Calculated properties

Q: What does DD-RSH-CAM with spin-orbit coupling give for In2Si2O7 (P4_12_12)?
A: The calculated excess of the smallest direct bandgap over the fundamental bandgap at the DD-RSH-CAM level is 0.05 eV.

Task: estimate the DD-RSH-CAM with spin-orbit coupling result for stannite Cu2ZnSiTe4.
Answer: calculated excess of the smallest direct bandgap over the fundamental bandgap at the DD-RSH-CAM level 0.10 eV